DFT results

## tetragonal La$_{2}$FeVO$_{6}$ (space group P4/mmm, no. 123)
DFT (PBE) results
cell volume: 118.8 Å³
number of formula units Z: 1
volume per atom: 11.88 Å³

## monoclinic Rb$_{2}$SBr$_{4}$I$_{2}$ (space group C2/m, no. 12)
optB88-vdW results
cell volume (Z = 2): 623.9 Å³

## ZrPt6Ag (space group P4/mmm)
PET-OMat-S (machine-learned potential) results
cell volume: 130.2 Å³
number of atoms in the cell: 8

## hexagonal LiRu$_{3}$Si$_{2}$ (space group P6/mmm, no. 191)
SevenNet-l3i5 (machine-learned potential) results
cell volume: 95.06 Å³
number of atoms in the cell: 6

## YSc3InN5 (space group Cm)
DFT-LDA results
cell volume (Z = 2): 235.6 Å³

## monoclinic SrSbO$_{2}$Cl (space group P2$_{1}$/m, no. 11)
r2SCAN+rVV10 results
cell volume: 208.8 Å³
number of atoms in the cell: 10

## orthorhombic YScAlN$_{3}$ (space group Imm2, no. 44)
DFT (PBE) results
cell volume: 141.3 Å³
number of atoms in the cell: 12
volume per atom: 11.78 Å³

## monoclinic SnSiO$_{4}$ (space group Pc, no. 7)
DFT (PBEsol) results
cell volume: 181.7 Å³
number of formula units Z: 2